Calculated properties

AcPaC2(10-17) surface (R-3m, no. 166) by r2SCAN+rVV10 => surface energy σ 1.10 J/m²
Nd14Cu2P6S7(10-10) surface (P63/mmc, no. 194) by r2SCAN => surface energy σ 1.51 J/m²
Hf5Ru4Ni(110) surface (P4/mmm, no. 123), 6.8 Å thick film by r2SCAN => surface energy σ 2.31 J/m²
Fe13Co3(211) surface (P4/mmm, no. 123) by r2SCAN => surface energy σ 2.74 J/m²
AgInSn(11-20) surface (R3m, no. 160), 8.4 Å thick film by BEEF-vdW (remark: doubtful: it includes the strain energy of another functional's geometry) => surface energy σ 0.32 J/m²
LaVO3(100) surface (Pnma, no. 62), 8.2 Å thick film by PET-OMat-S (machine-learned potential) (remark: not the ground state) => surface energy σ 1.10 J/m²
La2Cu2O5 (C2/c), (001) surface, ending in Cu over CuO2 by r2SCAN => surface energy σ 0.98 J/m²
SmPt2Cu3 (P6/mmm), (10-10) surface by r2SCAN => surface energy σ 1.65 J/m²
La4YSn3(101) surface (I4/mcm, no. 140), 5.6 Å thick film by PBEsol => surface energy σ 0.95 J/m²
MgSc2Ni (P4/mmm), (110) surface, 6.8 Å film by PET-OMat-S (machine-learned potential) => surface energy σ 1.05 J/m²
Ta2OsSi(130) surface (P42/n, no. 86) by r2SCAN => surface energy σ 2.59 J/m²
Ba2Mg2P3(10-1) surface (C2/m, no. 12), top layer Mg, then BaP by r2SCAN+rVV10 => surface energy σ 0.66 J/m²
BaIr4Ge6(001) surface (I-42m, no. 121), 9.0 Å thick film by r2SCAN+rVV10+SOC => surface energy σ 1.24 J/m²
ordered Ga2Ge0.5Si0.5Te2(0001) surface (P3m1, no. 156) by r2SCAN+rVV10 => surface energy σ 0.13 J/m²
Al2MoO6 (P42/mnm), (001) surface, 8.6 Å film by PBEsol => surface energy σ 1.40 J/m²
HgZn3Se4 (P3m1), (11-20) surface, 6.1 Å film by HSE06 => surface energy σ 0.25 J/m²